Calculated properties

Within r2SCAN, rhombohedral RhCu (No. 166) is found to have a T$_C$ of 100 K, a MFA critical temperature T$_c$ of 123 K, an asymptotic Curie temperature of 123 K and a magnon bandwidth of 236 meV.

tetragonal NiSnTaO$_6$ (No. 102) was studied in r2SCAN+U, where its T$_C$ equals 71 K, its MFA critical temperature T$_c$ equals 98 K, its asymptotic Curie temperature equals 98 K, its magnon bandwidth equals 96 meV, its magnon stiffness equals 222 meV Å² and its magnetic exchange stiffness (A$_{ex}$) equals 0.88 pJ/m.

Within r2SCAN, tetragonal V$_5$Mn$_4$Pd (No. 123) (remark: may be wrong, to judge by measurements) is found to have a T$_C$ of 2480 K, a MFA critical temperature T$_c$ of 3610 K, an asymptotic Curie temperature of -6070 K and a magnon bandwidth of 922 meV.

triclinic V$_2$MoSiO$_6$ (No. 1) was studied in r2SCAN+U, where its T$_C$ equals 708 K, its MFA critical temperature T$_c$ equals 1620 K, its asymptotic Curie temperature equals -1590 K, its magnon bandwidth equals 335 meV, its magnon stiffness equals 797 meV Å² and its magnetic exchange stiffness (A$_{ex}$) equals 6.4 pJ/m.

tetragonal MnF$_4$ (No. 109) was studied in r2SCAN+U, where its T$_C$ equals 14 K, its MFA critical temperature T$_c$ equals 23 K, its asymptotic Curie temperature equals 23 K, its magnon bandwidth equals 8.7 meV, its magnon stiffness equals 6.2 meV Å² and its magnetic exchange stiffness (A$_{ex}$) equals 0.13 pJ/m. Experiment gives MnF4 (amorphous) a Curie-Weiss temperature of -10 K (90 to 295 K, magnetic susceptibility).